Calculations on MnCr5Si2 (P-4m2, No. 115) with r2SCAN yield a paramagnetic Curie temperature θp of -1810 K.
Calculations on RuLaBa2O6 (C2/m, No. 12) with r2SCAN yield a paramagnetic Curie temperature θp of -185 K.
With r2SCAN+U+rVV10, we obtain for AuFeI4 (I-4, No. 82) a paramagnetic Curie temperature θp of -175 K.
Calculations on 6H hexagonal perovskite MoCr2Ba3O9 with r2SCAN yield a paramagnetic Curie temperature θp of -408 K.
Calculations on CrSc3Na4O8 (R-3m, No. 166) with r2SCAN+U yield a paramagnetic Curie temperature θp of -7.5 K.
Calculations on Fr2MoOF5 (I4mm) with r2SCAN+U yield a paramagnetic Curie temperature θp of -0.15 K.
Calculations on Ti2TlBr6 (C2/m, No. 12) with r2SCAN+U+rVV10 yield a paramagnetic Curie temperature θp of 422 K.
Calculations on Ga2MnI2Cl6 (C2/m, No. 12) with r2SCAN+U+rVV10 yield a paramagnetic Curie temperature θp of -1.1 K.
With r2SCAN, we obtain for Ca2YRuO6 (P21/c) a paramagnetic Curie temperature θp of -148 K.
Calculations on Mn2TiS4 (C2/m) with r2SCAN yield a paramagnetic Curie temperature θp of -417 K.
Calculations on V3SnAg2S6 (P-62m, No. 189) with r2SCAN (remark: With all its spins parallel, the crystal lies 4.5 meV per spin above this order in r2SCAN, which is far less than in the model. So its spins don't follow the model, and none of these values can be relied on) yield a paramagnetic Curie temperature θp of -68 K.
Calculations on In4Ti2Sc (I4/mmm, No. 139) with r2SCAN yield a paramagnetic Curie temperature θp of 285 K.
Calculations on WFeLaO6 (Pc, No. 7) with r2SCAN yield a paramagnetic Curie temperature θp of -199 K.
With r2SCAN, we obtain for Mo2Fe2Ca3O12 (P1, No. 1) a paramagnetic Curie temperature θp of -208 K.
With r2SCAN+U, we obtain for vanadium(IV) carbonate (C2/c, No. 15) a paramagnetic Curie temperature θp of 20 K.
With r2SCAN+U, we obtain for VTl3F6 (R-3m, No. 166) a paramagnetic Curie temperature θp of -0.69 K.
With r2SCAN+U, we obtain for TaCrSr2O6 (I4/m, No. 87) a paramagnetic Curie temperature θp of -127 K.
Calculations on VZrO2Cl2 (Pmm2, No. 25) with r2SCAN+U+rVV10 yield a paramagnetic Curie temperature θp of -38 K.
Calculations on monoclinic technetium dioxide with r2SCAN (remark: The state that began with all its spins parallel has moments of quite other sizes, and lies 119 meV per spin above this order in r2SCAN, which is far less than in the model. So its spins don't follow the model, and none of these values can be relied on) yield a paramagnetic Curie temperature θp of -1320 K.
Calculations on ZrCoRbS3 (P21/m, No. 11) with r2SCAN yield a paramagnetic Curie temperature θp of -326 K.
Calculations on W2FeLi4SbO12 (P1, No. 1) with r2SCAN+U yield a paramagnetic Curie temperature θp of -85 K.
With r2SCAN, we obtain for RhCoAs (P4/nmm, No. 129) a paramagnetic Curie temperature θp of 18 K.
With r2SCAN, we obtain for RuSr3N3 (Cmcm, No. 63) a paramagnetic Curie temperature θp of -117 K.